Simulation summary

Task: estimate the r²SCAN result for Sr6Ca2ScO9 (space group P-31m).
Answer: total spin moment 0.00 μB per formula unit

Q: What does r2SCAN+rVV10 give for Ag16BiGa8Al7Te32 (space group I-4)?
A: The magnetic moment per formula unit is 0.00 μB.

Q: What does r²SCAN give for Al3Hf3C5 (space group P63/mmc)?
A: The magnetic moment is 0.00 μB/formula unit.

Q: What does r²SCAN give for SnIn2CoAu4 (space group Pmm2) (remark: another spin order may be lower)?
A: The total spin moment is 2.01 μB/formula unit.

Task: estimate the r²SCAN result for ZnCuNaTe2 (space group R3m).
Answer: total spin moment per formula unit 0.00 μB

Task: estimate the r2SCAN+U result for AlCoNd2O6 (space group P21/c) (remark: 4f moments left out).
Answer: total moment μ_tot 0.00 μB per formula unit

Task: estimate the r2SCAN+rVV10 result for Hf6BaN8 (space group P2/c).
Answer: total magnetic moment 0.00 μB per formula unit

Task: estimate the r2SCAN+U+rVV10 result for Mo2Cs3Br9 (space group R3m).
Answer: magnetic moment per formula unit 0.00 μB

Task: estimate the r2SCAN+U result for CoSbO4 (space group P2/c).
Answer: net moment 0.00 μB/formula unit

Q: What does HSE12s give for MnCo3Pt2Ni2 (space group P-4m2) (remark: another spin order may be lower)?
A: The total moment μ_tot is 12.96 μB per formula unit.

Task: estimate the PBEsol+SOC result for HoBi2O4I (space group P4/mmm) (remark: other calculations of this phase find no net moment).
Answer: net moment 3.88 μB/formula unit

Q: What does PBE give for Cr2ZnLi2O8 (space group P-4)?
A: The total spin moment is 0.00 μB/formula unit.